Simulation summary

tetragonal La2PdPt3Ge4 (P-4m2); r²SCAN; elastic constant (C11) 207 GPa; elastic constant (C12) 72.8 GPa; elastic constant (C13) 114 GPa; elastic constant (C33) 187 GPa; elastic constant (C44) 51.0 GPa; elastic constant (C66) 27.3 GPa
Sr2Rh4ZnSb3 (P-4m2); r²SCAN; elastic constant (C11) 140 GPa; elastic constant (C12) 69.9 GPa; elastic constant (C13) 98.3 GPa; elastic constant (C33) 144 GPa; elastic constant (C44) 41.3 GPa; elastic constant (C66) 18.0 GPa
tetragonal YPt6Sb (P4/mmm); r²SCAN; elastic constant (C11) 241 GPa; elastic constant (C12) 183 GPa; elastic constant (C13) 172 GPa; elastic constant (C33) 250 GPa; elastic constant (C44) 71.7 GPa; elastic constant (C66) 68.0 GPa
tetragonal PtVO4 (I4_1md); r²SCAN and HSE06; elastic constant (C11) 498 GPa; elastic constant (C12) 46.1 GPa; elastic constant (C13) 201 GPa; elastic constant (C33) 512 GPa; elastic constant (C44) 119 GPa; elastic constant (C66) 34.5 GPa
trigonal SrCoAsO6 (P312); r²SCAN+U; elastic constant (C11) 250 GPa; elastic constant (C12) 105 GPa; elastic constant (C13) 61.8 GPa; elastic constant (C33) 143 GPa; elastic constant (C44) 44.6 GPa; elastic constant (C15) 22.5 GPa
tetragonal ScTi4Co5 (P4/mmm); r²SCAN; elastic constant (C11) 262 GPa; elastic constant (C12) 89.5 GPa; elastic constant (C13) 88.0 GPa; elastic constant (C33) 261 GPa; elastic constant (C44) 84.9 GPa; elastic constant (C66) 86.6 GPa
rhombohedral Sr4Pt2Ag (R-3m); r²SCAN; elastic constant (C11) 59.3 GPa; elastic constant (C12) 30.1 GPa; elastic constant (C13) 31.6 GPa; elastic constant (C33) 55.8 GPa; elastic constant (C44) 21.5 GPa; elastic constant (C14) 5.4 GPa
orthorhombic TaCoNiPt (Pmmm); r²SCAN; elastic constant (C44) 134 GPa; elastic constant (C55) 156 GPa; elastic constant (C66) 167 GPa
monoclinic CaCuCrTe3 (P2_1/m); r²SCAN+rVV10; elastic constant (C11) 53.1 GPa; elastic constant (C12) 27.7 GPa; elastic constant (C13) 41.2 GPa; elastic constant (C22) 110 GPa; elastic constant (C23) 30.5 GPa; elastic constant (C33) 77.0 GPa
tetragonal Ti2CrCoPt2Al2 (P-4m2); r²SCAN; elastic constant (C11) 335 GPa; elastic constant (C12) 87.5 GPa; elastic constant (C13) 143 GPa; elastic constant (C33) 272 GPa; elastic constant (C44) 118 GPa; elastic constant (C66) 72.4 GPa
monoclinic C6H5CuN4O2S (P2_1/c); r²SCAN+rVV10; elastic constant (C46) -4.2 GPa
hexagonal MgCo6AsP3 (P-6m2); r²SCAN; elastic constant (C11) 343 GPa; elastic constant (C12) 125 GPa; elastic constant (C13) 137 GPa; elastic constant (C33) 286 GPa; elastic constant (C44) 80.4 GPa
triclinic Cu6OF11 (P1); r²SCAN; elastic constant (C11) 126 GPa; elastic constant (C12) 77.8 GPa; elastic constant (C13) 80.6 GPa; elastic constant (C22) 135 GPa; elastic constant (C23) 91.2 GPa; elastic constant (C33) 134 GPa
tetragonal SnO2 (I4/m); r²SCAN; elastic constant (C16) -6.1 GPa
Ca4SiN4 (P-1); r²SCAN; elastic constant (C24) 16.4 GPa; elastic constant (C25) 19.0 GPa; elastic constant (C26) 12.4 GPa; elastic constant (C34) -18.6 GPa; elastic constant (C35) -23.3 GPa; elastic constant (C36) 5.7 GPa
C10H8N2O8 (P21/c); r²SCAN+rVV10; elastic constant (C46) -7.6 GPa
tetragonal Sc3TiRh4 (P4/mmm); r²SCAN; elastic constant (C11) 218 GPa; elastic constant (C12) 117 GPa; elastic constant (C13) 141 GPa; elastic constant (C33) 169 GPa; elastic constant (C44) 58.4 GPa; elastic constant (C66) 56.2 GPa
Li(H2SeO3)(HSeO3) (Pc); r²SCAN; elastic constant (C11) 64.2 GPa; elastic constant (C12) 12.1 GPa; elastic constant (C13) 11.9 GPa; elastic constant (C22) 44.8 GPa; elastic constant (C23) 23.5 GPa; elastic constant (C33) 66.2 GPa
hexagonal MgTi4SnC2 (P-6m2); r²SCAN; elastic constant (C11) 268 GPa; elastic constant (C12) 77.9 GPa; elastic constant (C13) 44.4 GPa; elastic constant (C33) 227 GPa
rhombohedral ordered LaAs0.5P0.5 (R-3m); r²SCAN+rVV10; elastic constant (C11) 133 GPa; elastic constant (C12) 39.3 GPa; elastic constant (C13) 52.0 GPa; elastic constant (C33) 121 GPa; elastic constant (C44) 59.7 GPa; elastic constant (C14) 17.8 GPa
Y2Co2In3 (C2/m); r²SCAN; elastic constant (C44) 53.2 GPa; elastic constant (C55) 46.1 GPa; elastic constant (C66) 35.3 GPa; elastic constant (C15) -2.3 GPa; elastic constant (C25) 9.7 GPa; elastic constant (C35) 15.3 GPa
trigonal HfPd3Zn2 (P-3m1); r²SCAN; elastic constant (C11) 224 GPa; elastic constant (C12) 137 GPa; elastic constant (C13) 119 GPa; elastic constant (C33) 241 GPa; elastic constant (C44) 19.1 GPa; elastic constant (C14) 28.0 GPa
orthorhombic La4Pt3Zn (Pmm2); r²SCAN; elastic constant (C11) 97.8 GPa; elastic constant (C12) 57.7 GPa; elastic constant (C13) 62.7 GPa; elastic constant (C22) 97.1 GPa; elastic constant (C23) 70.9 GPa; elastic constant (C33) 88.0 GPa
monoclinic Y4Ni3Pd (Pm); r²SCAN; elastic constant (C11) 106 GPa; elastic constant (C12) 87.4 GPa; elastic constant (C13) 54.0 GPa; elastic constant (C22) 106 GPa; elastic constant (C23) 82.5 GPa; elastic constant (C33) 99.8 GPa